Simulation summary

CaGa2Al2As4 in P-3m1 / r²SCAN / volume of the conventional unit cell 206.2 Å³ / number of atoms in the cell 9 / volume per atom 22.91 Å³
Ir2Sb3 in P63/mmc / PBEsol / volume of the conventional unit cell 209.8 Å³ / number of atoms in the cell 10 / volume per atom 20.98 Å³
RbYHf2O6 in P4/mmm / PBE / volume of the conventional unit cell 138.4 Å³ / number of formula units Z 1
Tl5VO5 in P1 / r2SCAN+rVV10 / volume of the conventional unit cell 222.5 Å³ / number of formula units Z 1
Mg3TeO6 in R3 / r²SCAN / volume of the conventional unit cell (hexagonal axes) 315.3 Å³ / number of formula units Z 3
Cs2P2SO5 in Imm2 / SevenNet-l3i5 (machine-learned potential) / volume of the conventional unit cell (20 atoms) 504.1 Å³ / volume per atom 25.21 Å³
NbZrCN in R3m / r²SCAN / volume of the conventional unit cell (hexagonal axes, Z = 3) 140.8 Å³
ThCd2 in P6/mmm / PET-MAD-S 1.6 (machine-learned potential) / volume of the conventional unit cell 75.55 Å³ / number of formula units Z 1